Crystal & Space group & Functional & Remark & Result & measured \\
\hline
La$_2$PTe & #123 & rSCAN & - & theoretical bandgap energy 0.00 eV & - \\
Al$_3$RuSc$_2$ & #194 & r2SCAN & the magnetic order is undecided & maximum atomic magnetic moment μ$_{max}$ 0.12 μB; magnetic polarization J 0.05 T; Fermi-level spin polarization magnitude 20 %; FM stabilisation energy against the most favourable competing order 1 meV per magnetic atom & - \\
vacancy-ordered double perovskite HfK$_2$Cl$_6$ & - & HSE06 & - & theoretical smallest direct gap 5.33 eV & - \\
As2O3 & Fdd2 & HSE06 & - & theoretical smallest direct gap 4.64 eV & As2O3 (monoclinic, P21/c): band gap = 4.0 eV \\